Within PBEsol, CaHgF$_4$ (Cmmm, orthorhombic) is found to have a unit-cell volume (Z = 2) of 195.3 Å³.
Lu$_4$Nb$_3$VO$_{16}$ (C2, monoclinic) was studied in r²SCAN+rVV10, where its unit-cell volume (Z = 2) equals 558.7 Å³.
Within r2SCAN, GeO$_2$ (Pnma, orthorhombic) is found to have a unit-cell volume of 121.4 Å³ and a number of formula units Z of 4.
Within HSE06, Rb$_3$AuBr$_2$ (Immm, orthorhombic) is found to have a unit-cell volume of 521.8 Å³, a number of formula units Z of 2 and a volume per atom of 43.49 Å³.
Within HSE06, YbNi$_2$Si$_2$ (I4/mmm, tetragonal) is found to have a unit-cell volume (Z = 2) of 150.0 Å³.
Within PBEsol, Cs$_2$PdF$_6$ (Fm$\bar{3}$m, cubic) is found to have a unit-cell volume (36 atoms) of 714.7 Å³ and a volume per atom of 19.85 Å³.
Within r²SCAN+D3(BJ), ordered Sn$_{0.5}$Ge$_{0.25}$Si$_{0.25}$ (Pmm2, orthorhombic) is found to have a unit-cell volume (4 atoms) of 110.1 Å³ and a volume per atom of 27.52 Å³.
SrZn$_2$P$_2$ (P$\bar{3}$m1, trigonal) was studied in r2SCAN, where its unit-cell volume equals 102.4 Å³ and its number of formula units Z equals 1.
Cs$_3$Ni$_2$F$_9$ (P6$_3$/mmc, hexagonal) was studied in PBE+U, where its unit-cell volume equals 530.6 Å³ and its number of formula units Z equals 2.
Within r2SCAN, Sr4PbO6 (R-3c) is found to have a unit-cell volume (hexagonal axes, 66 atoms) of 1065 Å³.
MgSn$_5$ (Cmmm, orthorhombic) was studied in HSE06 (remark: doubtful: it relaxed to a cell whose proportions differ from the given one's by over 8%), where its unit-cell volume (Z = 2) equals 312.6 Å³.
Sn$_3$SiGe$_4$ (P$\bar{4}$3m, cubic) was studied in PBE, where its unit-cell volume equals 221.6 Å³ and its number of formula units Z equals 1.